Simulation summary

According to LDA, trigonal Re2S2SeTe (P3m1, No. 156) has a magnetic moment of 0.00 μB per formula unit.
According to LDA, tetragonal Ni5PdPtMn (P4/mmm, No. 123) (remark: another spin order may be lower) has a magnetic moment of 4.67 μB per formula unit.
At the r2SCAN level, orthorhombic W3Al2O12 (Pbcn, No. 60) shows a magnetic moment of 0.00 μB per formula unit.
According to r2SCAN, triclinic CaGeO4 (P1, No. 1) has a magnetic moment of 0.17 μB per formula unit.
According to r2SCAN, triclinic SnHgNa2S4 (P-1, No. 2) has a magnetic moment of 0.00 μB per formula unit.
According to PBE, tetragonal Mn9SrGe2 (I41/amd, No. 141) (remark: another spin order may be lower) has a magnetic moment of 10.86 μB per formula unit.
According to r2SCAN, tetragonal FeMo2Si2 (P4/mbm, No. 127) has a magnetic moment of 0.00 μB per formula unit.
At the r2SCAN+rVV10 level, K4ZrS4 (P42/nmc) shows a magnetic moment of 0.00 μB per formula unit.
At the MS-PBEl level, cubic IrFeTiHf (F-43m, No. 216) shows a magnetic moment of 0.97 μB per formula unit.
At the r2SCAN level, Ca3MoO6 (R-3) shows a magnetic moment of 0.00 μB per formula unit.
At the r2SCAN level, monoclinic Zn2Y2S5 (C2/c, No. 15) shows a magnetic moment of 0.00 μB per formula unit.
At the optB88-vdW level, MnFePtPd (Imm2) shows a magnetic moment of 0.00 μB per formula unit.